Simulation summary

Calculations on RbMn4(PO4)3 (Pnnm) with r²SCAN+U shifted to the HSE06 gap yield a refractive index at long wavelengths of 1.65, an electronic permittivity of 2.73, a refractive index at 589 nm of 1.67, a birefringence at long wavelengths of 0.012, a birefringence at 589 nm of 0.013 and a Abbe number of 61.
With r2SCAN, we obtain for Rb2KPu2O7 (I4/mmm) a states at Fermi level with spin-orbit coupling of 0.25 per eV per atom.